Simulation summary

Mg5CdS2Se2Te2 (P1)
functional: r²SCAN
unit-cell volume (12 atoms): 331.4 Å³

perovskite YTiO3 (Pnma)
functional: r²SCAN+U
conventional cell volume (20 atoms): 232.4 Å³